Cu₆OF₁₁ (space group P1, No. 1) by r2SCAN → stiffness coefficient c45 2.5 GPa, stiffness coefficient c46 -16.6 GPa, stiffness coefficient c56 -1.2 GPa
Ti₃W (space group Cmcm, No. 63) by r2SCAN → stiffness coefficient c44 0.8 GPa, stiffness coefficient c55 44.5 GPa, stiffness coefficient c66 41.2 GPa
Bi₃O₃S (space group R-3, No. 148) by r2SCAN → stiffness coefficient c15 -7.8 GPa
Na₂PtH₄ (space group I4/mmm, No. 139) by r2SCAN → stiffness coefficient c11 55.2 GPa, stiffness coefficient c12 10.1 GPa, stiffness coefficient c13 12.8 GPa, stiffness coefficient c33 51.1 GPa, stiffness coefficient c44 10.7 GPa, stiffness coefficient c66 11.4 GPa
Zr₁₀CoSb₅ (space group I422, No. 97) by r2SCAN → stiffness coefficient c11 229 GPa, stiffness coefficient c12 92.4 GPa, stiffness coefficient c13 64.3 GPa, stiffness coefficient c33 181 GPa, stiffness coefficient c44 45.4 GPa, stiffness coefficient c66 82.3 GPa
CaAgSF (space group P4/nmm, No. 129) by r2SCAN → stiffness coefficient c11 130 GPa, stiffness coefficient c12 51.8 GPa, stiffness coefficient c13 49.5 GPa, stiffness coefficient c33 97.0 GPa, stiffness coefficient c44 29.4 GPa, stiffness coefficient c66 38.9 GPa
C₈H₁₁FeO₅ (space group P2₁/m, No. 11) by r²SCAN+rVV10 → stiffness coefficient c11 31.6 GPa, stiffness coefficient c12 9.4 GPa, stiffness coefficient c13 17.4 GPa, stiffness coefficient c22 69.2 GPa, stiffness coefficient c23 16.3 GPa, stiffness coefficient c33 67.3 GPa
LaFe₂GeSi (space group I4mm, No. 107) by r2SCAN → stiffness coefficient c11 173 GPa, stiffness coefficient c12 76.7 GPa, stiffness coefficient c13 68.9 GPa, stiffness coefficient c33 170 GPa, stiffness coefficient c44 57.9 GPa, stiffness coefficient c66 80.6 GPa
cubic perovskite CsHgF₃ by r2SCAN → stiffness coefficient c11 98.1 GPa, stiffness coefficient c12 41.3 GPa, stiffness coefficient c44 14.5 GPa
Rh₂Zn₃Sn₂ (space group P6₃/mmc, No. 194) by r2SCAN → stiffness coefficient c11 176 GPa, stiffness coefficient c12 106 GPa, stiffness coefficient c13 93.6 GPa, stiffness coefficient c33 192 GPa, stiffness coefficient c44 43.3 GPa
Ca3Mg4Ge4 (space group Immm) by r2SCAN → stiffness coefficient c44 44.2 GPa, stiffness coefficient c55 36.5 GPa, stiffness coefficient c66 54.8 GPa
Ba₂BiAs₂ (space group Cmmm, No. 65) by r²SCAN+rVV10 (remark: elastically unstable) → stiffness coefficient c44 15.2 GPa, stiffness coefficient c55 21.1 GPa, stiffness coefficient c66 -12.3 GPa
Sr2Ru2As2N (space group C2/m) by r2SCAN → stiffness coefficient c11 178 GPa, stiffness coefficient c12 62.0 GPa, stiffness coefficient c13 40.2 GPa, stiffness coefficient c22 144 GPa, stiffness coefficient c23 61.9 GPa, stiffness coefficient c33 109 GPa
Co₅NiAl₆ (space group Cmmm, No. 65) by r2SCAN → stiffness coefficient c44 151 GPa, stiffness coefficient c55 150 GPa, stiffness coefficient c66 74.0 GPa
potassium electro-sodalite (K₄Al₃Si₃O₁₂) by r2SCAN → stiffness coefficient c11 92.0 GPa, stiffness coefficient c12 35.8 GPa, stiffness coefficient c44 40.5 GPa
Sc₃GaO (space group P6₃/mmc, No. 194) by r2SCAN → stiffness coefficient c11 196 GPa, stiffness coefficient c12 44.0 GPa, stiffness coefficient c13 38.0 GPa, stiffness coefficient c33 199 GPa, stiffness coefficient c44 42.3 GPa
Ba₂ScGeS₅ (space group Cmc2₁, No. 36) by r²SCAN+rVV10 → stiffness coefficient c11 122 GPa, stiffness coefficient c12 31.0 GPa, stiffness coefficient c13 33.2 GPa, stiffness coefficient c22 64.0 GPa, stiffness coefficient c23 32.2 GPa, stiffness coefficient c33 61.1 GPa
Sr2InN (space group Cmcm) by r²SCAN+rVV10 → stiffness coefficient c11 82.5 GPa, stiffness coefficient c12 17.7 GPa, stiffness coefficient c13 20.3 GPa, stiffness coefficient c22 62.8 GPa, stiffness coefficient c23 28.9 GPa, stiffness coefficient c33 95.2 GPa
ilmenite-type ZnGeO₃ by r2SCAN → stiffness coefficient c11 381 GPa, stiffness coefficient c12 169 GPa, stiffness coefficient c13 104 GPa, stiffness coefficient c33 282 GPa, stiffness coefficient c44 30.6 GPa, stiffness coefficient c14 20.2 GPa
Zr₂CuBi₃ (space group P-4m2, No. 115) by r2SCAN → stiffness coefficient c11 128 GPa, stiffness coefficient c12 64.4 GPa, stiffness coefficient c13 60.0 GPa, stiffness coefficient c33 139 GPa, stiffness coefficient c44 33.6 GPa, stiffness coefficient c66 76.9 GPa
Sn₆AsSe₃S₂ (space group C2/m, No. 12) by r²SCAN+rVV10 → stiffness coefficient c46 20.6 GPa
La5Pd2O12 (space group C2/m) by r2SCAN → stiffness coefficient c11 239 GPa, stiffness coefficient c12 97.7 GPa, stiffness coefficient c13 105 GPa, stiffness coefficient c22 224 GPa, stiffness coefficient c23 87.8 GPa, stiffness coefficient c33 184 GPa
BaY₂Te₄ (space group Pnma, No. 62) by r²SCAN+rVV10 → stiffness coefficient c11 71.6 GPa, stiffness coefficient c12 25.6 GPa, stiffness coefficient c13 28.4 GPa, stiffness coefficient c22 75.4 GPa, stiffness coefficient c23 32.8 GPa, stiffness coefficient c33 76.7 GPa
CsPbPO₄ (space group Pnma, No. 62) by r2SCAN → stiffness coefficient c11 56.4 GPa, stiffness coefficient c12 22.8 GPa, stiffness coefficient c13 24.5 GPa, stiffness coefficient c22 70.7 GPa, stiffness coefficient c23 21.3 GPa, stiffness coefficient c33 24.0 GPa
Sr₅Rh₂ (space group C2/c, No. 15) by r2SCAN → stiffness coefficient c11 41.8 GPa, stiffness coefficient c12 16.4 GPa, stiffness coefficient c13 19.0 GPa, stiffness coefficient c22 41.0 GPa, stiffness coefficient c23 22.0 GPa, stiffness coefficient c33 49.3 GPa
Bi4Ti3O12 (space group Pc) by r2SCAN → stiffness coefficient c11 128 GPa, stiffness coefficient c12 75.7 GPa, stiffness coefficient c13 48.1 GPa, stiffness coefficient c22 203 GPa, stiffness coefficient c23 15.7 GPa, stiffness coefficient c33 154 GPa
NiRh₆Al₅ (space group Cmmm, No. 65) by r2SCAN → stiffness coefficient c11 373 GPa, stiffness coefficient c12 122 GPa, stiffness coefficient c13 148 GPa, stiffness coefficient c22 380 GPa, stiffness coefficient c23 148 GPa, stiffness coefficient c33 344 GPa
NbCoIr₂ (space group Cmcm, No. 63) by r2SCAN → stiffness coefficient c44 118 GPa, stiffness coefficient c55 131 GPa, stiffness coefficient c66 137 GPa
Pd₄AuGaP (space group P4/mmm, No. 123) by r2SCAN → stiffness coefficient c11 224 GPa, stiffness coefficient c12 170 GPa, stiffness coefficient c13 127 GPa, stiffness coefficient c33 239 GPa, stiffness coefficient c44 40.7 GPa, stiffness coefficient c66 76.0 GPa
Nb₂CoIr₉ (space group P4/mmm, No. 123) by r2SCAN → stiffness coefficient c11 516 GPa, stiffness coefficient c12 222 GPa, stiffness coefficient c13 240 GPa, stiffness coefficient c33 508 GPa, stiffness coefficient c44 239 GPa, stiffness coefficient c66 244 GPa
Ag₃Sn₂Ge₃P₆ (space group I-43m, No. 217) by r2SCAN → stiffness coefficient c11 102 GPa, stiffness coefficient c12 54.4 GPa, stiffness coefficient c44 49.1 GPa
Ag₂Zn₇Ga₂ (space group C2/m, No. 12) by r2SCAN → stiffness coefficient c46 -2.1 GPa